When Zr4Pt2In5 in P2/m is calculated with r2SCAN, the number of 5p electrons per indium atom in filled states is 2.2 and the centre of gravity of the occupied In 5p states with respect to the Fermi energy is -3.00 eV.
We ran HSE06 on CrPoBr in P3m1 and found that its calculated min. direct gap is 1.93 eV.